Simulation summary

[r2SCAN+rVV10] AgMg2GeTe4 [No. 121]: E above hull = 96 meV per atom, cohesion energy = 3.07 eV atom⁻¹, D(E_F) = 0.50 per eV per atom, bare Sommerfeld coefficient = 9.52 mJ/(mol K²), theoretical density = 4.68 g/cm^3, formation enthalpy with spin-orbit coupling = -0.450 eV atom⁻¹
[DFT (r2SCAN)] MoZn5 [Cmmm]: E above hull = 54 meV per atom, cohesion energy = 2.16 eV atom⁻¹, D(E_F) = 0.36 per eV per atom, bare Sommerfeld coefficient = 5.04 mJ/(mol K²), theoretical density = 8.33 g/cm^3
[DFT (r2SCAN)] TiCo3Ga2 [P-3m1]: E above hull = 8 meV per atom, cohesion energy = 4.48 eV atom⁻¹, D(E_F) = 0.25 per eV per atom, bare Sommerfeld coefficient = 3.60 mJ/(mol K²), theoretical density = 8.33 g/cm^3
[r2SCAN+rVV10] Bi5Se5S2 [No. 12]: E above hull = 62 meV per atom, cohesion energy = 3.07 eV atom⁻¹, D(E_F) = 0.30 per eV per atom, bare Sommerfeld coefficient = 8.5 mJ/(mol K²), theoretical density = 7.44 g/cm^3, formation enthalpy with spin-orbit coupling = -0.288 eV atom⁻¹